Simulation summary

Within HSE06, BaLaAuTe3 (Cmcm) is found to have a volume of the unit cell (24 atoms) of 818.4 Å³.

Ca4GdO(BO3)3 (Cm) was studied in HSEsol, where its volume of the unit cell (Z = 2) equals 440.3 Å³ and its volume per atom equals 12.23 Å³.

Within rVV10, Na2RuCl6 (R-3) is found to have a cell volume (hexagonal axes, Z = 3) of 627.0 Å³ and a volume per atom of 23.22 Å³.

La4Zn3 (R-3m) was studied in r2SCAN, where its conventional cell volume (hexagonal axes, Z = 3) equals 607.5 Å³.

ZrTiNi2Ge4 (P4mm) was studied in MACE-MPA-0 (machine-learned potential), where its volume of the conventional unit cell equals 125.2 Å³, its number of formula units Z equals 1 and its volume per atom equals 15.65 Å³.

alpha-Sr2VO4 (I4/mmm) was studied in SevenNet-0 (machine-learned potential), where its volume of the unit cell (14 atoms) equals 191.4 Å³.

VFe2 (I4/mmm) was studied in r2SCAN, where its volume of the conventional unit cell equals 73.68 Å³ and its number of atoms in the cell equals 6.

RuPdSi2 (P4/mmm) was studied in SG4, where its cell volume (Z = 1) equals 52.14 Å³.

CsZnPO4 (Pnma) was studied in r2SCAN+rVV10, where its volume of the unit cell (28 atoms) equals 456.7 Å³ and its volume per atom equals 16.31 Å³.

BTe (Fmm2) was studied in rev-vdW-DF2, where its unit cell volume (Z = 8) equals 337.9 Å³ and its volume per atom equals 21.12 Å³.

NbCrMo (Imma) was studied in SevenNet-0 (machine-learned potential), where its unit cell volume equals 186.6 Å³ and its number of atoms in the cell equals 12.

Within r2SCAN, CsRbNa2Ti2O6 (Amm2) is found to have a volume of the conventional unit cell of 368.0 Å³ and a number of formula units Z of 2.

Within PET-OMAD-S (machine-learned potential), Sn2AuIn (Fm-3m) is found to have a unit cell volume (16 atoms) of 373.2 Å³ and a volume per atom of 23.33 Å³.

Within r2SCAN, LiCu5P2 (Immm) is found to have a conventional cell volume (Z = 2) of 214.4 Å³.

Within r2SCAN+rVV10, Fe5AsN4 (I-4) is found to have a volume of the conventional unit cell (Z = 2) of 238.0 Å³.

Within r2SCAN+rVV10, Na2AlH5 (P4/mmm) is found to have a unit cell volume (8 atoms) of 94.37 Å³.